When the (0001) surface plane of Zr4Mg3 (#176) (5.0 Å film) is calculated with HSE06, the E_vac − EF is 3.79 eV.
We ran HISS on TaTl3S4 (#217) (on the r2SCAN+rVV10 structure) and found that its calculated band-gap energy is 3.44 eV. In experiments on it, the optical gap is 2.6 eV (optical transmittance edge).
When Cd2LiNaF6 (#146) is calculated with r2SCAN + spin-orbit coupling, the energy separation of the spin-split valence bands is 0.00 meV and the conduction-electron spin splitting is 0.00 meV.
When AlIn2AsSb2 (#44) is calculated with PBEsol, the mean atomic volume is 30.4 Å³/atom.
When Sc8IrCu2 (C2/m) is calculated with r2SCAN, the EFG Vzz (Cu) is -4.15 ×10²¹ V/m², the copper electric field gradient (EFG) asymmetry parameter is 0.48, the absolute value of the nuclear quadrupole coupling constant of copper is 22.1 MHz and the Cu NQR frequency ν_NQR (highest line) is 11.4 MHz.
When ThCuLiSe3 (#63) is calculated with HSE06, the calculated direct band gap is 2.16 eV, the calculated energy gap including spin-orbit interaction is 2.08 eV and the calculated direct band gap with SOC is 2.14 eV.
We ran HSE06 on the (0001) surface of GeSb2Se4 (R-3m) (ending in Se over Sb, from the bulk band edges) and found that its surface ionization potential (IP) is 5.06 eV.
When CdSiS3 (#148) (on the lattice of ZnSiS3) is calculated with PET-OMat-S+D3(BJ) (machine-learned potential), the lowest optical-branch frequency at the BZ center (negative for an imaginary mode) is 56.81 cm-1.
We ran r2SCAN+rVV10 on Rb8Br3Cl4 (#12) and found that its average QTAIM charge of Rb is 0.81 e, its average QTAIM charge of Br is -0.85 e and its average QTAIM charge of Cl is -0.87 e.
When H2HgNCl (#51) (+1% uniaxial strain along [010]) is calculated with r2SCAN+rVV10, the mean atomic volume is 15.0 Å³/atom.
We ran r2SCAN+rVV10 on C13H13Cl3N2OPt (#2) and found that its calculated direct band gap is 2.37 eV and its calculated energy gap including spin-orbit interaction is 2.37 eV.
We ran r2SCAN on Zn9Cu4Sr (#140) and found that its ρλ along the worst axis is 14.9 ×10⁻¹⁶ Ω m².
When MnGa2TeS3 (P1) is calculated with r2SCAN and HSE06 (remark: signs depend on the cell's orientation), the e31 is 0.01 C m⁻², the e32 is 0.09 C m⁻², the e33 is -0.05 C m⁻², the e34 is 0.00 C m⁻², the e35 is -0.09 C m⁻² and the e36 is 0.14 C m⁻².
When Y5Zn4In (P4/mmm) is calculated with r2SCAN, the C_abs/V of a small sphere in water (400–700 nm) is 15 μm²/μm³ and the C_abs/V of a small sphere in water (700–1350 nm) is 5.3 μm²/μm³.
When Cu3K2RbSb2 (#166) is calculated with r2SCAN+rVV10, the average electron effective mass is 0.39 m₀.
We ran r2SCAN+rVV10 on AgN2Br (#38) and found that its E above hull is 98 meV per atom, its cohesive energy is 3.70 eV per atom and its calculated density is 3.68 g/cc.
When Zr2SBr2 (#166) is calculated with r2SCAN+D4, the mean atomic volume is 22.2 Å³/atom.
When Ga2Cd3HgY3 (#189) is calculated with r2SCAN, the unscreened plasma energy of the conduction electrons is 2.83 eV, the minimum unscreened plasma energy over polarizations is 2.48 eV, the first (lowest) plasmon energy is 11.58 eV, the percentage of solar radiation absorbed by an opaque slab is 45 %, the T_lum (film thickness 10 nm) is 18 % and the spectral width of the hyperbolic regime is 0.00 eV.
When orthorhombic silicon disulfide (#72) (-1% uniaxial strain along [100]) is calculated with DD-RSH-CAM, the calculated band-gap energy is 5.01 eV.
When PbCdCa (#189) is calculated with r2SCAN + spin-orbit coupling (remark: The undoped crystal's own electrons and holes change the coefficient by 10 μV/K or more up to 10²⁰ per cm³ at 300 K, up to 10²¹ at 600 K and up to 10²¹ at 900 K, and the second set's often at heavier doping and lower temperature too. Those values, of which some even have their sign reversed, hang on the overlap, and on giving electrons and holes the same relaxation time. r2SCAN can close a real gap. HSE06 gives these bands no gap), the Seebeck coefficient S of the undoped material at room temperature is -28 μV/K, the Seebeck coefficient S of the undoped material at 600 K is -49 μV/K and the Seebeck coefficient S of the undoped material at 900 K is -59 μV/K.
We ran HSE06 + spin-orbit coupling on stannite SnHgCu2Te4 and found that its intrinsic σ/τ at room temperature is 0.031 ×10¹⁸ per Ω m s, its intrinsic σ/τ at 600 K is 0.54 ×10¹⁸ per Ω m s and its intrinsic σ/τ at 900 K is 1.8 ×10¹⁸ per Ω m s.
We ran r2SCAN+rVV10 on amorphous 63HfO2·21.2Al2O3·15.8TiO2 (remark: a learned potential made the glass) and found that its harmonic cV at 100 K is 0.135 J g⁻¹ K⁻¹, its harmonic cV at 150 K is 0.212 J g⁻¹ K⁻¹, its harmonic cV at 200 K is 0.277 J g⁻¹ K⁻¹, its harmonic cV at 250 K is 0.327 J g⁻¹ K⁻¹, its harmonic cV at room temperature is 0.366 J g⁻¹ K⁻¹ and its harmonic cV at 400 K is 0.416 J g⁻¹ K⁻¹.
When the (100) surface plane of CrCaSrF7 (#62) (outermost layer F, subsurface CaF4) is calculated with r2SCAN+U, the calculated surface gap is 3.36 eV.
When SnSc5Si2 (#140) is calculated with r2SCAN, the EFG Vzz (Sn) is 2.08 ×10²¹ V/m², the tin electric field gradient (EFG) asymmetry parameter is 0.00, the EFG Vzz (Si) is 2.71 ×10²¹ V/m² and the silicon electric field gradient (EFG) asymmetry parameter is 0.21.